monoclinic ZnCuF$_5$ (C2/m, #12)
functional: r2SCAN
remark: another spin order may be lower
net magnetic moment: 1.45 μB per formula unit

triclinic CoAgF$_3$ (P$\bar{1}$, #2)
functional: r²SCAN+U
remark: the magnetic order is undecided
net magnetic moment: 0.00 μB per formula unit

rhombohedral Ca$_3$LiF$_6$ (R$\bar{3}$m, #166)
functional: rev-vdW-DF2
net magnetic moment: 0.00 μB per formula unit

ScB2C (Pbam)
functional: r2SCAN
net magnetic moment: 0.00 μB per formula unit

LiAsCr4O8 (I-4m2)
functional: revPBE
net magnetic moment: 0.00 μB per formula unit

tetragonal GaHgPt$_2$ (P4/mmm, #123)
functional: r2SCAN
net magnetic moment: 0.00 μB per formula unit

rhombohedral K$_3$CsO$_2$ (R$\bar{3}$m, #166)
functional: HSE06
net magnetic moment: 0.00 μB per formula unit

ScRu2Sb (Fm-3m)
functional: PBEsol
net magnetic moment: 0.00 μB per formula unit

Sr2RuAlO6 (Fm-3m)
functional: r2SCAN
remark: not the ground state
net magnetic moment: 3.0 μB per formula unit

orthorhombic Hf$_2$HoNaO$_6$ (Imm2, #44)
functional: HSE06
remark: 4f moments left out
net magnetic moment: 0.00 μB per formula unit

monoclinic NpO$_5$As (C2/c, #15)
functional: r2SCAN
net magnetic moment: 0.00 μB per formula unit

Zn2V4O9 (C2/c)
functional: r²SCAN+U
remark: the magnetic order is undecided
net magnetic moment: 0.00 μB per formula unit

monoclinic CrRbCl$_3$ (C2/c, #15)
functional: PBEsol
remark: not the ground state
net magnetic moment: 4.0 μB per formula unit

pilsenite (Bi$_4$Te$_3$)
functional: optB86b-vdW
net magnetic moment: 0.00 μB per formula unit

cubic Fe$_{13}$Si$_3$ (Pm$\bar{3}$m, #221)
functional: r2SCAN
net magnetic moment: 31.18 μB per formula unit

monoclinic NbGaTe$_3$ (C2, #5)
functional: r²SCAN+rVV10
remark: the magnetic order is undecided
net magnetic moment: 0.00 μB per formula unit

orthorhombic Zn$_4$TeS$_3$ (Pmn2$_1$, #31)
functional: r²SCAN+rVV10
net magnetic moment: 0.00 μB per formula unit

orthorhombic TiPb$_3$O$_5$ (Pmm2, #25)
functional: r²SCAN+rVV10
net magnetic moment: 0.00 μB per formula unit

monoclinic CaLaO$_4$ (Cm, #8)
functional: r2SCAN
remark: the magnetic order is undecided
net magnetic moment: 1.00 μB per formula unit

monoclinic W$_2$Ta$_2$Sc$_3$CsO$_{16}$ (P2/c, #13)
functional: HSE06
net magnetic moment: 0.00 μB per formula unit

trigonal In$_2$CaAsP (P$\bar{3}$m1, #164)
functional: r²SCAN+rVV10
net magnetic moment: 0.00 μB per formula unit

ZrIr2Fe (P4/mmm)
functional: HSE06
remark: doubtful: the cell isn't fully relaxed; another spin order may be lower
net magnetic moment: 3.82 μB per formula unit

rhombohedral Sn$_2$Cs$_2$O$_3$ (R3m, #160)
functional: r²SCAN+rVV10
net magnetic moment: 0.00 μB per formula unit

orthorhombic InBa$_2$S$_3$Cl (Cmc2$_1$, #36)
functional: r2SCAN
net magnetic moment: 0.00 μB per formula unit

tetragonal TiCu$_4$Se$_4$ (I$\bar{4}$2m, #121)
functional: HSE06
net magnetic moment: 0.00 μB per formula unit

Cu3Au-type RhMn$_3$
functional: r2SCAN
net magnetic moment: 3.87 μB per formula unit

triclinic Si$_2$O$_3$BrCl (P1, #1)
functional: rev-vdW-DF2
net magnetic moment: 0.00 μB per formula unit

trigonal Eu$_2$OCl$_2$ (P$\bar{3}$m1, #164)
functional: PBE
net magnetic moment: 14.0 μB per formula unit

orthorhombic V$_3$C (Cmcm, #63)
functional: r2SCAN
net magnetic moment: 0.00 μB per formula unit

rhombohedral ThMnBa$_3$S$_6$ (R$\bar{3}$c, #167)
functional: r²SCAN+rVV10
net magnetic moment: 0.00 μB per formula unit

Zn2In2S5 (R3m)
functional: optB86b-vdW
net magnetic moment: 0.00 μB per formula unit

V2CrB6 (P6/mmm)
functional: PBEsol
net magnetic moment: 0.74 μB per formula unit